First-principles data

We ran r2SCAN on intermetallic ZrCrMn (Imma, #74) and found that its real dielectric function ε_1(633 nm) is 3.5 and its imaginary part of the relative permittivity at 633 nm is 24.